First-principles data

Formula, Symmetry, System, Theory, Remark, Result
monoclinic Be2Si2AsP3, C2, electron transport, r²SCAN with spin–orbit coupling, -, Seebeck coefficient at 300 K (doping 1e+18 per cm³) -390 μV/K; Seebeck coefficient at 300 K (doping 1e+19 per cm³) -208 μV/K; Seebeck coefficient at 300 K (doping 1e+20 per cm³) -96 μV/K; Seebeck coefficient at 300 K (doping 1e+21 per cm³) -37 μV/K
tetragonal In2CuAgAu2, P-4m2, "neutral Au_Ag, 24-site supercell", DFT-HSE06, -, density of states within about 0.4 eV of the Fermi level 0.321 states/eV per atom
Ba24AuMo7O48, P-1, -, DFT-r2SCAN, -, density 6.32 g/cm³; energy above competing phases 19 meV/atom; cohesive energy 5.55 eV/atom
BOF, Pbca, -, DFT-r2SCAN, without LO-TO splitting, top optical phonon 1415 cm-1